{"formula": "BaSr2MgO", "sg": "P4/mmm", "xc": "r²SCAN+rVV10", "principal EFG component Vzz at the O site [×10²¹ V/m²]": 0.78, "electric field gradient asymmetry η at the oxygen nucleus": 0.00, "O quadrupolar coupling constant CQ (absolute value) [MHz]": 0.484, "highest nuclear quadrupole resonance frequency of oxygen [MHz]": 0.145}
{"formula": "Bi3CoO6", "sg": "No. 36", "xc": "r²SCAN+U", "principal EFG component Vzz at the Co site [×10²¹ V/m²]": -8.25, "electric field gradient asymmetry η at the cobalt nucleus": 0.30, "Co quadrupolar coupling constant CQ (absolute value) [MHz]": 83.7, "highest nuclear quadrupole resonance frequency of cobalt [MHz]": 17.8}